First-principles data

ordered CoS₀.₅Se₀.₅ (I4̄2d) | vdW-DF2 | unit cell volume (16 atoms) 293.0 Å³
SnF2O3S2 (P3121) | rev-vdW-DF2 | unit cell volume 373.2 Å³ | number of atoms in the cell 24 | volume per atom 15.55 Å³
La₂Zn₅In₃ intermetallic (P4̄m2) | PBEsol | unit-cell volume 214.4 Å³ | number of atoms in the cell 10
Zn₂BiSbN₄ (Pmn2₁) | MACE-MPA-0+D3(BJ) (machine-learned potential) | unit cell volume (Z = 2) 234.2 Å³ | volume per atom 14.63 Å³
Hg2SO4 (P2/c) | PBE | conventional cell volume (14 atoms) 259.1 Å³ | volume per atom 18.51 Å³
ZrMoZn₄ intermetallic (F4̄3m) | PBEsol | volume of the unit cell (24 atoms) 351.3 Å³
Ti2Nb (Cmcm) | MACE-MPA-0 (machine-learned potential) | unit cell volume 210.1 Å³ | number of atoms in the cell 12
Pd₂Ga₃ intermetallic (P3̄m1) | rVV10 | volume of the unit cell 87.30 Å³ | number of atoms in the cell 5
Ca₂Rh₆GaSnGe₂ (P6̄m2) | r2SCAN | cell volume (Z = 1) 213.8 Å³
Cs4ThO4 (I4/mmm) | r2SCAN | unit cell volume 407.3 Å³ | number of formula units Z 2 | volume per atom 22.63 Å³
Y3PSb2 (I4/mmm) | PET-OMAD-S (machine-learned potential) | unit cell volume (12 atoms) 316.7 Å³
gallium nitride (GaN) (Cmc2₁) | PBEsol | unit-cell volume (8 atoms) 90.88 Å³ | volume per atom 11.36 Å³
cesium potassium platinum sulfide (CsKPtS₂) (Imm2) | r2SCAN+rVV10 | volume of the conventional unit cell 264.7 Å³ | number of atoms in the cell 10 | volume per atom 26.47 Å³
ordered In₀.₆Ga₀.₄As₀.₂Sb₀.₈ (Imm2) | PET-MAD-S 1.6 (machine-learned potential) | unit cell volume 622.9 Å³ | number of atoms in the cell 20
Rb₂SeI₂Cl₄ (I4/m) | r2SCAN+rVV10 | cell volume (18 atoms) 577.4 Å³ | volume per atom 32.08 Å³
CoPt6 (P-3m1) | r2SCAN | unit cell volume (Z = 2) 207.5 Å³
L12 AgPt₃ | PET-OMAD-S (machine-learned potential) | conventional cell volume (Z = 1) 61.01 Å³
La₂CoIr₃B₄C₂ (P4̄m2) | PBEsol | volume of the conventional unit cell 150.2 Å³ | number of formula units Z 1
Cu3Au-type Pt₃Sn | PET-MAD-S 1.6 (machine-learned potential) | unit-cell volume 64.86 Å³ | number of formula units Z 1
mercury gallium fluoride (HgGaF₄) (P1̄) | HSE06 | unit cell volume (12 atoms) 202.4 Å³
Cu₂HgSiSTe₂Se (Cm) | r2SCAN | cell volume V (Z = 2) 391.5 Å³
Y₃Pt₄ intermetallic (R3̄) | MS2 | cell volume (hexagonal axes) 847.1 Å³ | number of atoms in the cell 42
neodymium manganese gallium germanide (NdMn₆GaGe₅) (Amm2) | r2SCAN | volume of the unit cell 420.4 Å³ | number of formula units Z 2
Sr₂MgMn₂P₂O₂ (I4/mmm) | r2SCAN | cell volume 302.0 Å³ | number of atoms in the cell 18 | volume per atom 16.78 Å³
YSc2ZnN (P4/mmm) | MACE-MPA-0 (machine-learned potential) | unit cell volume (Z = 1) 92.67 Å³
(NH₃OH)₂C₄O₄N₁₀·H₂O (P2₁) | r2SCAN+rVV10 | cell volume V 596.0 Å³ | number of formula units Z 2
rubidium silver selenide (RbAgSe) (P6₃/mmc) | PET-OMat-S+D3(BJ) (machine-learned potential) | conventional cell volume (6 atoms) 174.5 Å³ | volume per atom 29.08 Å³
Nb₂Rh intermetallic (Fmmm) | TM | unit-cell volume (12 atoms) 196.7 Å³
CuPd(HCO₃)(NO₃)₃ (P2₁) | r2SCAN+U+rVV10 | unit cell volume (38 atoms) 471.6 Å³
Al2Se3 (P3m1) | r2SCAN+D3(BJ) | unit cell volume (Z = 1) 114.2 Å³
Heusler LiPd2Ge (Fm-3m) | WC | volume of the unit cell 218.5 Å³ | number of atoms in the cell 16
MoPt₂ intermetallic (Immm) | LDA | conventional cell volume (Z = 2) 87.73 Å³